Simulation summary

SevenNet-0 (machine-learned potential) run on zinc-blende magnesium selenide finished: unit cell volume = 215.8 Å³, number of atoms in the cell = 8
optPBE-vdW run on antiperovskite Sr3SnO in #221 finished: unit cell volume (5 atoms) = 138.4 Å³
DFT (r2SCAN) run on BaRuB in #129 finished: unit cell volume = 154.5 Å³, number of formula units Z = 2
r2SCAN+rVV10 run on FeIr2Co in #123 (remark: doubtful) finished: unit cell volume (4 atoms) = 51.92 Å³
DFT (r2SCAN) run on sulvanite-type copper tantalum telluride finished: unit cell volume = 211.9 Å³, number of atoms in the cell = 8
DFT (r2SCAN) run on Sc2VB6 in #191 finished: unit cell volume = 83.07 Å³, number of formula units Z = 1
DFT (r2SCAN) run on Mg17AgAl11 in #8 finished: unit cell volume (Z = 2) = 1139 Å³
revPBE run on HfGeN2 in #123 finished: unit cell volume = 49.40 Å³, number of formula units Z = 1